DFT results

Q: What does r2SCAN+rVV10 give for CsTlB₂I₈ [R3̄, #148]?
A: The unit cell volume (hexagonal axes) is 1408 Å³, the number of atoms in the cell is 36 and the volume per atom is 39.11 Å³.

Task: estimate the PBEsol result for Ni.
Answer: cell volume V 41.66 Å³ and number of atoms in the cell 4